DFT results

MS2 predicts that YZr2Co3 (P4/mmm) (remark: doubtful) has a magnetic moment of 2.45 μB per formula unit. r2SCAN meta-GGA predicts that BaAgMnF6 (Cc) (remark: another spin order may be lower) has a net magnetic moment of 4.00 μB/formula unit. PBE+U predicts that In6VGe2O9 (I4/mmm) (remark: another spin order may be lower) has a total magnetic moment of 3.01 μB/formula unit. LAK predicts that FePtNi2 (Pmm2) (remark: another spin order may be lower) has a total magnetic moment of 5.32 μB per formula unit. DFT (PBE) predicts that Na2SO4 (I-42m) has a magnetic moment per formula unit of 0.00 μB. r2SCAN meta-GGA gives La3Co3Ga (Cmcm) a magnetic moment per formula unit of 0.00 μB. DFT (PBEsol) gives BaFe2P2 (I4/mmm) a net magnetic moment of 0.00 μB per formula unit. r2SCAN+U predicts that NiGaCrO4 (Imma) has a net moment per formula unit of 0.00 μB. r2SCAN meta-GGA predicts that BaB2O3F2 (P321) has a magnetic moment per formula unit of 0.00 μB. r2SCAN+rVV10 gives Sc3BiO (Pm-3m) (remark: the magnetic order is undecided) a net magnetic moment of 2.0 μB per formula unit. r2SCAN+rVV10 gives MgIrB (Pnma) a magnetic moment per formula unit of 0.00 μB. r2SCAN meta-GGA predicts that Zr7Pd13 (P4/mmm) has a net moment of 0.00 μB per formula unit.